Formula & Symmetry & System & Theory & Result \\
\hline
In3Al2GaP5Bi & Cm & - & HSEsol & hole effective mass mh* harmonically averaged over directions 0.210 m_e; energy relative to the composition-weighted average of In3Al3P5Bi and In3Ga3P5Bi in their Cm forms 1.748 meV per atom \\
yttrium nickel gallium sulfide Y3NiGaS7 & P63 & - & r2SCAN & E_form -1.76 eV per atom \\
radium hafnium selenide Ra2HfSe4 & I4/mmm & - & r2SCAN+rVV10 & principal EFG component Vzz at the Ra site -6.08 ×10²¹ V/m²; asymmetry parameter of the electric field gradient at Ra 0.00; principal EFG component Vzz at the Hf site -2.83 ×10²¹ V/m²; asymmetry parameter of the electric field gradient at Hf 0.00; magnitude of the Hf quadrupole coupling constant 230 MHz; frequency of the uppermost Hf NQR line 49.3 MHz \\
PrTlP2S7 & P21/c & - & r2SCAN+rVV10 & E_form -0.90 eV per atom \\
intermetallic NbRu5Al4 & P4/mmm & P = 3 GPa & r2SCAN & N(E) within ~0.2 eV of EF 0.575 states/eV per atom \\
strontium lanthanum tantalum oxide Sr3LaTa3O12 & R3m & conduction electrons & r2SCAN + spin-orbit coupling & Seebeck coefficient at 600 K and a carrier concentration of 1e+18 cm⁻³ -697 μV/K; Seebeck coefficient at 600 K and a carrier concentration of 1e+19 cm⁻³ -499 μV/K; Seebeck coefficient at 600 K and a carrier concentration of 1e+20 cm⁻³ -306 μV/K; Seebeck coefficient at 600 K and a carrier concentration of 1e+21 cm⁻³ -134 μV/K \\
Ba7AsS5 & Cmcm & - & r2SCAN+rVV10 & magnetic moment 0.07 μ_B/atom \\
YRh3H6 & R32 & - & r2SCAN & absorption cross section per unit volume of a small sphere in water from 400 to 700 nm 24 μm²/μm³; absorption cross section per unit volume of a small sphere in water from 700 to 1350 nm 8.2 μm²/μm³ \\
Y4PtAg3 & P4/mmm & - & r2SCAN & real permittivity ε′ at 633 nm -3.8; dielectric loss factor ε″ at 633 nm wavelength 6.0 \\
lanthanum palladium phosphide LaPdP & I41md & - & PET-OMat-S (machine-learned potential) & lowest zone-center optical phonon frequency (negative if imaginary) 73.19 cm-1 \\
SrGeOS2 & P212121 & - & r2SCAN & centre of the most intense infrared absorption band 744 cm-1; intensity of the strongest infrared line 409 km/mol; summed IR intensity ΣI_IR 2229 km/mol; highest polar LO phonon frequency 834 cm-1 \\
BiCa2Ba2PO & I4mm & - & HSE06 & calculated direct band gap 0.87 eV; calculated band gap including spin-orbit coupling 0.36 eV; calculated smallest direct gap including spin–orbit coupling (SOC) 0.36 eV \\